Simulation summary

Crystal, Space group, Theory, Formation energy from the elements [eV per atom]
cubic Fe4HfLu, No. 216, r2SCAN, -0.16